Computed values

PBE predicts that ScFeCo₂ [#166] has a total spin moment of 4.41 μB per formula unit.
PBEsol gives CePdP [#194] (remark: other calculations of this phase find no net moment) a magnetic moment of 0.93 μB/formula unit.